## ordered BeSn₀.₅Ge₀.₅P₂ [I4̄]
HSE06 results
E_f: -0.31 eV atom⁻¹

## MgCN2 [P63/mmc], (11-20) surface, 4.9 Å film
HSE06 results
surface ionization potential: 5.71 eV

## film of SiO₂ (100) [I4̄2d] on orthorhombic InS (010)
r2SCAN+rVV10 results
smallest cross-interface atomic separation: 2.04 Å

## film of cubic AgBr (110) on tetragonal SrAu₂O₄ (110)
r2SCAN+rVV10 results
interfacial work of separation: 1.37 J/m²
smallest cross-interface atomic separation: 2.06 Å
interfacial dipole shift: 0.715 eV

## Al₂C₃N₆ [R3̄c], Nᵢ, host decomposition products as atomic reservoirs
r2SCAN with HSE06 band edges results
defect formation enthalpy with the Fermi energy at midgap: 4.14 eV

## Cs2UCl7 [C2/c]
r2SCAN+U results
mean Cs Bader volume: 39.1 Å³
mean U Bader volume: 17.1 Å³
mean Cl Bader volume: 33.2 Å³

## Ga₂Os [I4/mmm]
r2SCAN results
magnetic moment per atom: 0.00 Bohr magnetons per atom

## Sc₃S₂ [R3̄m], [0001] axis strained uniaxially by -1.2%
SevenNet-l3i5 (machine-learned potential) results
mean atomic volume: 19.3 Å3/atom

## hcp Gd
PBE+D3 results
compression modulus: 37 GPa
measured: bulk modulus 37.8 GPa (298 K, adiabatic)

## enargite-type Cu₃PSe₄, single P ↔ Se site swap, charge: 0
r2SCAN results
energy required to interchange two atoms on nearby lattice sites: 1.89 eV

## NiCr₃P₄O₁₆ [Pm]
r2SCAN+U and HSE06 results
remark: signs depend on the cell's orientation
piezoelectric modulus d31: 0.5 pC/N
piezoelectric modulus d32: -0.2 pC/N
piezoelectric modulus d33: -0.5 pC/N
piezoelectric modulus d35: 2.7 pC/N

## Ga₃Ag₅La₂ [Ibam]
r2SCAN results
mean La Bader volume: 23.7 Å³
mean Ag Bader volume: 22.2 Å³
mean Ga Bader volume: 19.0 Å³

## SnPdRhLaAs [P4/nmm]
r2SCAN results
principal component of the electric field gradient at the lanthanum site: -2.00 ×10²¹ V/m²
La-site field-gradient asymmetry parameter: 0.00
magnitude of e²qQ/h at the La site: 9.97 MHz
highest NQR transition frequency for La: 2.14 MHz
principal component of the electric field gradient at the rhodium site: -3.55 ×10²¹ V/m²
Rh-site field-gradient asymmetry parameter: 0.00

## NbInO₃ [R3̄], valence-band holes
r2SCAN with spin–orbit coupling results
remark: The undoped crystal's own electrons and holes change the coefficient by 10 μV/K or more up to 10¹⁸ per cm³ at 900 K, and the second set's often at heavier doping and lower temperature too. Those values hang on the gap, and on giving electrons and holes the same relaxation time. r2SCAN usually makes a gap too narrow. HSE06 gives these bands a gap of 1.53 eV
(PF/τ)_max (300 K): 3.1 ×10¹⁰ W/(m K² s)
(PF/τ)_max (600 K): 8.5 ×10¹⁰ W/(m K² s)
(PF/τ)_max (900 K): 15 ×10¹⁰ W/(m K² s)

## YSe2 [P4/nmm]
r2SCAN results
mean atomic volume: 22.9 Å3/atom

## HgCoSe₄C₄N₄ [I4̄]
r2SCAN results
elastic tensor component C16: -0.3 GPa